{"compound": "SrCaO₂", "space_group": "P-6m2, No. 187", "method": "MACE-MPA-0 (machine-learned potential)", "unit-cell volume [Å³]": 63.71, "number of formula units Z": 1}
{"compound": "CuAu-ordered copper aluminum diselenide", "method": "HSE06", "unit cell volume [Å³]": 87.48, "number of atoms in the cell": 4}
{"compound": "TlMgMnBr₅", "space_group": "C2/c, No. 15", "method": "r2SCAN+U+rVV10", "unit cell volume [Å³]": 981.4, "number of atoms in the cell": 32}
{"compound": "hexagonal Na3Bi", "space_group": "P63/mmc", "method": "PBEsol", "cell volume V [Å³]": 244.5, "number of atoms in the cell": 8}